First-principles data

* CoPd, (0001) film, about 8 Å thick ({111} on the underlying cubic axes), with Pt for the outermost Pd: r²SCAN E_vac − EF 5.3 eV
* hexagonal intermetallic NbWFe4 [P6_3mc, No. 186], (10-10)-oriented surface: PBEsol E_vac − EF 4.4 eV
* TmAuIn [P-62m], (10-10) surface, ending in In over Au: r²SCAN E_vac − EF 4.5 eV
* tetragonal HfGeTe [P4/nmm, No. 129], (001)-oriented surface, top layer Te, then Hf: r²SCAN E_vac − EF 4.7 eV
* cubic intermetallic Fe2Pd [Fd-3m, No. 227], (211)-oriented surface: r²SCAN E_vac − EF 4.3 eV
* dihafnium selenide, (0001) thin film, ~12 Å thick, outermost Hf replaced by Sn: HSEsol (remark: doubtful: this k-mesh is coarse for a metal) E_vac − EF 3.3 eV
* NbFe4Ru [F-43m], (111) surface, ending in Ru over Fe: r²SCAN E_vac − EF 4.7 eV
* cubic intermetallic PtTlPb [F-43m, No. 216], (110)-oriented surface: r2SCAN+rVV10 E_vac − EF 4.2 eV